Simulation summary

NH4TlCl3 (P1) was studied in r²SCAN+rVV10, where its unit cell volume equals 634.7 Å³ and its number of atoms in the cell equals 36. Co7Mn6 (R-3m) was studied in PBE, where its unit cell volume (hexagonal axes, Z = 3) equals 468.0 Å³. ordered Ta0.75Nb0.25Se2 (P-3m1) was studied in r²SCAN+D3(BJ), where its unit cell volume (12 atoms) equals 264.5 Å³. ordered Mg0.25Hg0.75Se0.25Te0.75 (Pmm2) was studied in r2SCAN, where its unit cell volume (8 atoms) equals 266.0 Å³ and its volume per atom equals 33.25 Å³. ScCsS2 (P63/mmc) was studied in r2SCAN, where its unit cell volume (8 atoms) equals 207.1 Å³. Sn2HfSiO8 (Immm) was studied in r2SCAN, where its unit cell volume (Z = 2) equals 266.9 Å³. InTl3La6 (Pmm2) was studied in HISS (remark: doubtful: it relaxed to a cell whose proportions differ from the given one's by over 8%), where its unit cell volume equals 335.1 Å³ and its number of formula units Z equals 1. Within r²SCAN+D3(BJ), Ag2Lu2Sr3O5Se2 (I4/mmm) is found to have a unit cell volume of 503.8 Å³ and a number of formula units Z of 2. Fe5Al2B (I4/mcm) was studied in r2SCAN, where its unit cell volume (32 atoms) equals 363.5 Å³. Al4Pt (Cmmm) was studied in r2SCAN, where its unit cell volume equals 167.8 Å³, its number of atoms in the cell equals 10 and its volume per atom equals 16.78 Å³. CrC6O6 (Pnma) was studied in PBE0, where its unit cell volume (Z = 4) equals 991.6 Å³. Within r2SCAN, NiPd6Sb (P4/nmm) is found to have a unit cell volume of 240.8 Å³ and a number of atoms in the cell of 16.